HSE06 run on Na2ZnS2 [Ibam] finished: V/N = 21.3 Å^3/atom